- orthorhombic Pd-In compound Pd<sub>2</sub>In (Pnma), (010) surface, 6.3 Å film: PET-MAD-S 1.6 (machine-learned potential) E<sub>surf</sub> 1.36 J m⁻²
- Sc3N (P6322), (0001) surface: DFT (r2SCAN) E<sub>surf</sub> 1.28 J m⁻²